Computed values

- CaLa2InN (P4/mmm): r²SCAN+SOC conventional cell volume 130.7 Å³, number of atoms in the cell 5
- La2CdCuSi2 (P-6m2): r2SCAN cell volume 140.3 Å³, number of atoms in the cell 6
- CuAlSiSe4 (I-4): r²SCAN+D3(BJ)+SOC volume of the conventional unit cell (14 atoms) 311.0 Å³, volume per atom 22.21 Å³
- L12 Ni3Ge (Pm-3m): HISS unit cell volume (4 atoms) 43.18 Å³
- CdSbS2Br (C2/m): PBE conventional cell volume 516.4 Å³, number of atoms in the cell 20
- SnGe3Se4 (Cm): PBEsol cell volume 367.4 Å³, number of atoms in the cell 16
- ZnCrTe2 (Pmmm): PBEsol (remark: not the ground state) unit cell volume 88.97 Å³, number of atoms in the cell 4
- VRuCoCd (P4mm): r2SCAN cell volume V 55.96 Å³, number of formula units Z 1